Simulation summary

| compound | space group | theory | remark | result |
|---|---|---|---|---|
| Cd1 O8 Pb1 Se2 | R-3 | r²SCAN | - | formation energy relative to the convex hull 38 meV/atom; crystal binding energy relative to isolated atoms 3.62 eV per atom; crystallographic density D_x 6.07 g/cm^3; ΔE_f with SOC -0.946 eV per atom |
| Ho1 Na4 Sc3 Se8 | R-3m | r²SCAN | - | m_e* in the ab plane 0.69 m₀; electron effective mass m_e* along the c direction 1.3 m₀ |
| F4 S1 Se3 Zn4 | P1 | HSE | doubtful: it includes the strain energy of another functional's geometry | mixing energy relative to ZnSeF and ZnSF in the C2 structure 2.624 meV/atom |
| Al1 In4 La5 | P4/mmm | r²SCAN | - | atomic volume 30.3 A^3/atom |
| Ga2 S2 Te1 | I4_1md | DD-RSH-CAM with spin-orbit coupling | - | theoretical energy band gap 3.47 eV |
| Al4 La1 Mg1 | P6/mmm | r²SCAN | - | bulk resistivity times mean free path along the axis where the product is largest 51.5 ×10⁻¹⁶ Ω m² |
| C1 Te2 | Pbcn | PET-OMAD-S+D3(BJ) (machine-learned potential) | - | atomic volume 24.7 A^3/atom |
| Ba2 Cu1 Ge3 Pd4 | P-4m2 | r²SCAN | - | spectral width of the indefinite-permittivity range 0.00 eV; average imaginary part of the interband relative permittivity (800–2500 nm) 31 |